| Crystal | Symmetry | Method | Result |
|---|---|---|---|
| trigonal SrPdCr<sub>2</sub>O<sub>8</sub> | P-3 | r²SCAN | saturation magnetic polarisation J<sub>s</sub> 0.13 T |
| tetragonal Rb<sub>4</sub>MnS<sub>4</sub> | P4<sub>2</sub>/nmc | r2SCAN+rVV10 | saturation magnetic polarisation J<sub>s</sub> 0.12 T; spin polarization at the Fermi level 100 % |
| orthorhombic CsRb<sub>2</sub>PuCl<sub>5</sub> | Immm | r2SCAN+U | saturation magnetic polarisation J<sub>s</sub> 0.21 T |
| cubic VMnRuZn | F-43m | r²SCAN | saturation magnetic polarisation J<sub>s</sub> 0.46 T; spin polarization at the Fermi level -55 % |